Simulation summary

r2SCAN predicts that orthorhombic HoNiC₂ in Amm2, No. 38 has a phonon contribution to the entropy (T = 50 K) of 6.0 J/(mol K), a phonon contribution to the entropy (T = 100 K) of 23.6 J/(mol K), a phonon contribution to the entropy (T = 200 K) of 57.2 J/(mol K), a phonon contribution to the entropy (T = 298 K) of 84.8 J/(mol K), a phonon contribution to the entropy (T = 600 K) of 142.8 J/(mol K) and a phonon contribution to the entropy (T = 1000 K) of 190.4 J/(mol K).

PBEsol+DMFT gives VRuCoGa in F-43m a Sommerfeld coefficient γ of 28.828 mJ/(mol K²).

r2SCAN+rVV10, harmonic predicts that HgCd2Te2Se in Cmc21 has a highest phonon frequency calculated with r2SCAN of 195 cm^-1, a vibrational entropy S_vib at 298 K (r2SCAN) of 292.8 J/(mol K), a max. imag. phonon freq. (r2SCAN, listed as negative, 0 if none) of 0 cm^-1, a single-axis r.m.s. atomic displacement √⟨u²⟩ of Te at T = 0 K (r2SCAN meta-GGA) of 0.0435 Å, a mean vibration frequency of tellurium atoms with the r²SCAN meta-GGA of 108 cm^-1 and a mean force constant of Te (r2SCAN) of 105 N/m.

PBEsol+DMFT predicts that tetragonal ordered Zr₀.₅Ti₀.₅SnSe in P4mm, No. 99 has a Sommerfeld coefficient γ of 3.399 mJ/(mol K²).

r2SCAN+rVV10 gives orthorhombic AsTe₅ in Cmmm, No. 65 a distance to the convex hull of 84 meV per atom, a cohesive energy (E_coh) of 2.52 eV/atom, a DOS at the Fermi level of 0.49 per eV per atom, an unenhanced Sommerfeld coefficient γ of 6.96 mJ/(mol K²), a density ρ of 6.55 g cm⁻³ and a heat of formation with spin-orbit effects included of 0.079 eV/atom.

r2SCAN predicts that orthorhombic Sm₂TiO₅ has a constant-volume heat capacity (Cv, 50 K) of 24.0 J/(mol K), a constant-volume heat capacity (Cv, 100 K) of 65.6 J/(mol K), a constant-volume heat capacity (Cv, 200 K) of 125.6 J/(mol K), a constant-volume heat capacity (Cv, 298 K) of 156.0 J/(mol K), a constant-volume heat capacity (Cv, 600 K) of 186.4 J/(mol K) and a constant-volume heat capacity (Cv, 1000 K) of 194.4 J/(mol K).

r2SCAN predicts that tetragonal LaCuAuSn₂ in P4/nmm, No. 129 has a distance to the convex hull of 0.0 meV per atom, a cohesive energy (E_coh) of 4.14 eV/atom, a DOS at the Fermi level of 0.37 per eV per atom, an unenhanced Sommerfeld coefficient γ of 4.40 mJ/(mol K²), a density ρ of 9.28 g cm⁻³ and a heat of formation with spin-orbit effects included of -0.588 eV/atom.

r2SCAN+U predicts that cubic Sr₂FeAsO₆ in Fm-3m, No. 225 has a phonon contribution to the entropy (T = 50 K) of 10 J/(mol K), a phonon contribution to the entropy (T = 100 K) of 48 J/(mol K), a phonon contribution to the entropy (T = 200 K) of 134 J/(mol K), a phonon contribution to the entropy (T = 298 K) of 207 J/(mol K), a phonon contribution to the entropy (T = 600 K) of 360 J/(mol K) and a phonon contribution to the entropy (T = 1000 K) of 482 J/(mol K).

r2SCAN gives Sc6Mn2Bi in Immm a distance to the convex hull of 84 meV per atom, a cohesive energy (E_coh) of 3.86 eV/atom, a DOS at the Fermi level of 0.51 per eV per atom, an unenhanced Sommerfeld coefficient γ of 10.89 mJ/(mol K²), a density ρ of 4.88 g cm⁻³ and a heat of formation with spin-orbit effects included of -0.187 eV/atom.

r2SCAN gives Zr6RhBi2 in P-62m a distance to the convex hull of 0.0 meV per atom, a cohesive energy (E_coh) of 5.43 eV/atom, a DOS at the Fermi level of 0.61 per eV per atom, an unenhanced Sommerfeld coefficient γ of 13.05 mJ/(mol K²), a density ρ of 8.73 g cm⁻³ and a heat of formation with spin-orbit effects included of -0.502 eV/atom.

r2SCAN predicts that Ti6IrZn in Amm2 has a distance to the convex hull of 52 meV per atom, a cohesive energy (E_coh) of 4.91 eV/atom, a DOS at the Fermi level of 0.78 per eV per atom, an unenhanced Sommerfeld coefficient γ of 14.64 mJ/(mol K²), a density ρ of 7.02 g cm⁻³ and a heat of formation with spin-orbit effects included of -0.326 eV/atom.

r2SCAN gives B2 FeCo in Pm-3m a phonon contribution to the entropy (T = 50 K) of 1.2 J/(mol K), a phonon contribution to the entropy (T = 100 K) of 9.4 J/(mol K), a phonon contribution to the entropy (T = 200 K) of 31.0 J/(mol K), a phonon contribution to the entropy (T = 298 K) of 48.0 J/(mol K), a phonon contribution to the entropy (T = 600 K) of 80.8 J/(mol K) and a phonon contribution to the entropy (T = 1000 K) of 106.0 J/(mol K).